{"compound": "PuCoSb", "space_group": "F-43m", "method": "r2SCAN", "volume of the unit cell [Å³]": 261.1, "number of formula units Z": 4}